Computed values

formula  space group  method  remark  result
BaYGa  P4/nmm  DFT (r2SCAN)  -  hull distance 51 meV per atom; cohesive energy Ec 3.46 eV atom⁻¹; N(EF) 0.21 per eV per atom; bare linear specific-heat coefficient γb 1.47 mJ/(mol K²); mass density 4.72 g/cm3
NaLiNi2O4  P-1  PBEsol+DMFT  -  Sommerfeld coefficient 41.184 mJ/(mol K²)
Mo2BC  Cmcm  DFT (r2SCAN)  -  vibrational entropy at 50 K 3.6 J/(mol K); vibrational entropy at 100 K 16.4 J/(mol K); vibrational entropy at 200 K 45.6 J/(mol K); vibrational entropy at 298 K 71.6 J/(mol K); vibrational entropy at 600 K 130.0 J/(mol K); vibrational entropy at 1000 K 178.0 J/(mol K)
PdNi2Al  P4/mmm  PBEsol+DMFT  -  Sommerfeld coefficient 22.228 mJ/(mol K²)
YFe10Si2  Immm  DFT (r2SCAN)  -  hull distance 38 meV per atom; cohesive energy Ec 4.81 eV atom⁻¹; N(EF) 0.59 per eV per atom; bare linear specific-heat coefficient γb 18.2 mJ/(mol K²); mass density 6.94 g/cm3
CaIrB  P-6m2  DFT (r2SCAN)  -  hull distance 40 meV per atom; cohesive energy Ec 5.75 eV atom⁻¹; N(EF) 0.36 per eV per atom; bare linear specific-heat coefficient γb 2.52 mJ/(mol K²); mass density 8.03 g/cm3; SOC-corrected formation energy -0.591 eV atom⁻¹
Zr3RhIr2  Immm  DFT (r2SCAN)  -  hull distance 0.0 meV per atom; cohesive energy Ec 7.10 eV atom⁻¹; N(EF) 0.46 per eV per atom; bare linear specific-heat coefficient γb 6.48 mJ/(mol K²); mass density 11.52 g/cm3; SOC-corrected formation energy -0.960 eV atom⁻¹
Ba2ZrTaO6  Fm-3m  DFT (r2SCAN)  -  lowest Γ-point phonon frequency excluding acoustic modes (imaginary reported as negative) 110.7 cm^-1; average linear thermal expansion coefficient at room temperature 6.379 ×10⁻⁶ K⁻¹; Gruneisen gamma at room temperature 1.416; isobaric heat capacity at room temperature 208.7 J/(mol K); S(298.15 K) 235.1 J/(mol K)
Si26.5Ca10.3O63.2 glass  -  r²SCAN+rVV10  a learned potential made the glass  vibrational entropy at 300 K 1.91 k_B per atom; zero-point energy per atom 94.2 meV per atom
Sr2EuUO6  P21/c  DFT (r2SCAN)  -  hull distance 0.0 meV per atom; cohesive energy Ec 6.22 eV atom⁻¹; N(EF) 1.04 per eV per atom; bare linear specific-heat coefficient γb 24.6 mJ/(mol K²); mass density 6.95 g/cm3; SOC-corrected formation energy -3.422 eV atom⁻¹
YBiNi2O6  R3  r²SCAN+U  -  vibrational entropy at 50 K 11 J/(mol K); vibrational entropy at 100 K 46 J/(mol K); vibrational entropy at 200 K 128 J/(mol K); vibrational entropy at 298 K 200 J/(mol K); vibrational entropy at 600 K 354 J/(mol K); vibrational entropy at 1000 K 476 J/(mol K)
TlBaAsS4  P21/m  r²SCAN+rVV10  -  vibrational entropy at 50 K 53.9 J/(mol K); vibrational entropy at 100 K 116.9 J/(mol K); vibrational entropy at 200 K 208.6 J/(mol K); vibrational entropy at 298 K 270.2 J/(mol K); vibrational entropy at 600 K 387.1 J/(mol K); vibrational entropy at 1000 K 475.3 J/(mol K)
TlScSe2  R-3m  r²SCAN+rVV10  -  isochoric heat capacity CV at T = 50 K 45.2 J/(mol K); isochoric heat capacity CV at T = 100 K 74.8 J/(mol K); isochoric heat capacity CV at T = 200 K 92.0 J/(mol K); isochoric heat capacity CV at T = 298 K 96.0 J/(mol K); isochoric heat capacity CV at T = 600 K 98.8 J/(mol K); isochoric heat capacity CV at T = 1000 K 99.6 J/(mol K)
Y3CuAl5  P-62m  DFT (r2SCAN)  -  hull distance 13 meV per atom; cohesive energy Ec 4.34 eV atom⁻¹; N(EF) 0.47 per eV per atom; bare linear specific-heat coefficient γb 9.99 mJ/(mol K²); mass density 4.23 g/cm3
ZnIn6Sb2  P-62m  r²SCAN+rVV10  -  hull distance 124 meV per atom; cohesive energy Ec 2.54 eV atom⁻¹; N(EF) 0.47 per eV per atom; bare linear specific-heat coefficient γb 10.08 mJ/(mol K²); mass density 7.07 g/cm3; SOC-corrected formation energy 0.034 eV atom⁻¹
SrRh6Si4  P-6m2  DFT (r2SCAN)  -  hull distance 0.0 meV per atom; cohesive energy Ec 5.74 eV atom⁻¹; N(EF) 0.31 per eV per atom; bare linear specific-heat coefficient γb 8.0 mJ/(mol K²); mass density 8.39 g/cm3
Y3In  Pm-3m  DFT (r2SCAN)  -  hull distance 30 meV per atom; cohesive energy Ec 4.03 eV atom⁻¹; N(EF) 0.69 per eV per atom; bare linear specific-heat coefficient γb 6.52 mJ/(mol K²); mass density 5.46 g/cm3
Cu2O3  Cmmm  DFT (r2SCAN)  -  hull distance 79 meV per atom; cohesive energy Ec 3.81 eV atom⁻¹; N(EF) 0.22 per eV per atom; bare linear specific-heat coefficient γb 2.55 mJ/(mol K²); mass density 5.89 g/cm3
MgSn2  R-3m  DFT (r2SCAN)  -  lowest Γ-point phonon frequency excluding acoustic modes (imaginary reported as negative) 133.9 cm^-1; average linear thermal expansion coefficient at room temperature 16.68 ×10⁻⁶ K⁻¹; Gruneisen gamma at room temperature 1.414; isobaric heat capacity at room temperature 74.52 J/(mol K); S(298.15 K) 130.23 J/(mol K)
YSc2Mg6  P6/mmm  DFT (r2SCAN)  -  hull distance 40 meV per atom; cohesive energy Ec 2.52 eV atom⁻¹; N(EF) 0.76 per eV per atom; bare linear specific-heat coefficient γb 16.20 mJ/(mol K²); mass density 2.46 g/cm3
Sr2Hf7O16  R-3  r²SCAN, quasi-harmonic to first order, at constant pressure, with the electrons' part, if any  -  constant-pressure heat capacity Cp at room temperature computed with the r2SCAN functional 492 J/(mol K)
SrIr5Ge3  P63/m  PET-MAD, harmonic, on a structure that the potential relaxed and DFT didn't  -  MLIP ratio of the top to the bottom of the first phonon gap (1 if gapless) 1; zero-point energy from a machine-learned potential 27.8 meV per atom; vibrational entropy at 298 K by a learned potential 325.8 J/(mol K)
PuHgInSb  Pmmm  r²SCAN+rVV10  -  hull distance 0.0 meV per atom; cohesive energy Ec 2.99 eV atom⁻¹; N(EF) 0.68 per eV per atom; bare linear specific-heat coefficient γb 6.36 mJ/(mol K²); mass density 11.39 g/cm3; SOC-corrected formation energy -0.505 eV atom⁻¹
Sc2Zn3Ga3  Pmmm  DFT (r2SCAN)  -  hull distance 32 meV per atom; cohesive energy Ec 3.08 eV atom⁻¹; N(EF) 0.38 per eV per atom; bare linear specific-heat coefficient γb 7.12 mJ/(mol K²); mass density 6.25 g/cm3